DFT results

trigonal NbTaN2 (space group P3m1, #156) by LAK → volume of the conventional unit cell (8 atoms) 107.2 Å³, volume per atom 13.40 Å³